Calculated properties

r²SCAN run on ScPd5Ge (P4/mmm) finished: plasma frequency ω_p = 3.87 eV, root-mean-square Fermi velocity = 7.27 ×10⁵ m/s, ρ_0λ product = 25.1 ×10⁻¹⁶ Ω m², ħω_p,min = 3.71 eV, max. plasma freq. = 3.95 eV, figure of merit ρλ along the optimal transport axis = 24.4 ×10⁻¹⁶ Ω m²
r²SCAN with HSE06 band edges run on cubic Ag2O, Ag vacancy, at the chemical potentials of the host's decomposition phases (remark: further charges may be stable) finished: energy of defect formation with the Fermi level at the gap centre = 1.05 eV
r²SCAN run on Y2RhIrIn4 (Amm2) finished: perceptual lightness L* = 75, CIE 1976 a* coordinate = 4, yellowness (b*) = -1, CIELAB chroma C* = 4
r²SCAN run on crystalline Mo on amorphous ZrO2 with 4.5 O/nm² between them (remark: a learned potential made the glass) finished: vacuum work function of the electrode cleaved from the insulator = 5.254 eV, ideal work of separation with unrelaxed surfaces = 2.640 J m-2
r²SCAN run on NbCrGa (Amm2) finished: product of resistivity and electron mean free path along the least favourable axis = 40.7 ×10⁻¹⁶ Ω m²
r²SCAN+rVV10 with HSE06 band edges run on C15H15NO8 (P-1), F on the O site, 2i site at (0.05, 0.11, 0.1), in equilibrium with the host's decomposition products finished: formation energy (charge +1, Fermi level at VBM) = 0.21 eV, formation energy (charge 0, Fermi level at VBM) = 1.54 eV
r²SCAN run on NdAu2Ge2 (I4/mmm) finished: 450 nm reflectance = 51 %, 550 nm reflectance = 50 %, 633 nm reflectance = 51 %, 650 nm reflectance = 52 %
r²SCAN+U+rVV10 run on K3TiBr6 (P2_1/c) finished: effective mass of holes in the b direction = 5.7 m0
PBEsol run on Y2Fe3Si (10-10) surface (P6_3/mmc), t_film = 4.4 Å finished: electron work function = 2.98 eV
HSE06 run on Hf3ZrO8 (112) surface (I-42m), outermost layer 2 O, subsurface 2 O and Hf3Zr, from the bulk band edges finished: conduction band minimum below the vacuum level = 2.07 eV
r²SCAN run on Cs3CuHg2F9 (C2/m) finished: effective mass of holes in the b direction = 0.95 m0, hole effective mass along a direction 19° from [10−1] = 1.6 m0
r²SCAN run on Mg2CoCr3S8 (R-3m), (01-15) surface finished: surface energy γ = 0.95 J m-2